Calculated properties

crystal	space group	case	method	remark	result
Sr3Mg4Si4	Immm	interstitial C	r²SCAN	with the framework broken	binding energy E$_{b}$ of one inserted C atom -1.67 eV
Nd$_{3}$SbTe$_{2}$	Immm	carbon in an interstitial position	r2SCAN+rVV10	4f moments left out	binding energy E$_{b}$ of one inserted C atom -1.99 eV; partial atomic volume of a single added C atom 17.3 Å^3; change in total magnetization of the cell upon insertion of one C atom 0.00 μ_B